Calculations on CoAl on Si (111) with r²SCAN yield an interfacial energy γ of 0.80 J/m2.